α-SrTa2O6(101) on top of rhombohedral Ba3Nb2O8(01-12) / r2SCAN+rVV10 / separation work: 1.47 J/m2 / closest atomic contact across the interface: 2.00 Å / interface dipole barrier: 0.578 eV
cubic NaCl(100) on top of B2 TlCl(110), coincidence cell 2 / r2SCAN+rVV10 / separation work: 0.271 J/m2 / closest atomic contact across the interface: 2.96 Å / interface dipole barrier: 0.0586 eV
cubic ZnTe(110) on top of trigonal HfS2(0001) / r2SCAN+rVV10 / separation work: 0.18 J/m2 / closest atomic contact across the interface: 3.50 Å / interface dipole barrier: -0.11 eV
I41/amd Sn(101) on Pnma HfSi(001), fit 2 / r2SCAN+rVV10 / separation work: 1.82 J/m2 / closest atomic contact across the interface: 2.67 Å / V_CPD: 0.635 eV
monoclinic Bi2O3(10-1) on top of stannite-type Ag2ZnSnS4(001) / r2SCAN+rVV10 / separation work: 0.551 J/m2 / closest atomic contact across the interface: 2.22 Å / interface dipole barrier: -0.925 eV
Pb(111) on ZnO(10−10) (wurtzite structure) / r2SCAN+rVV10 (remark: this method failed a lab check: a work of adhesion's change between two substrates) / ideal work of separation (W_sep): 0.800 J/m2 / work of adhesion Wad (at most 2γ_metal): 0.801 J/m2 / contact angle (CA): 43.9 degrees
cubic CoSi2(111) on top of orthorhombic Ru5Si3(010) / r2SCAN+rVV10 / separation work: 3.61 J/m2 / closest atomic contact across the interface: 2.25 Å / V_CPD: 0.53 eV
B3 AlSb(110) on top of cubic CoCr2O4(110) / r2SCAN+rVV10 / separation work: 1.85 J/m2 / closest atomic contact across the interface: 1.77 Å / interface dipole barrier: 0.07 eV
trigonal TiSe2(0001) on top of hexagonal WC(10-11) / r2SCAN+rVV10 / separation work: 1.62 J/m2 / closest atomic contact across the interface: 2.52 Å / V_CPD: 1.32 eV
cubic RbH(110) on top of tetragonal Bi2O2Te(103) / r2SCAN+rVV10 / separation work: 0.69 J/m2 / closest atomic contact across the interface: 1.97 Å / interface dipole barrier: -2.70 eV
hexagonal TaB2(10-11) on top of half-Heusler NdPdBi(110) / r2SCAN+rVV10 (remark: this method failed a lab check: work of separation) / separation work: 1.84 J/m2
cubic ZnSe(110) on top of tetragonal CuInSe2(110) / r2SCAN+rVV10 / separation work: 1.05 J/m2 / closest atomic contact across the interface: 2.40 Å / interface dipole barrier: -0.0260 eV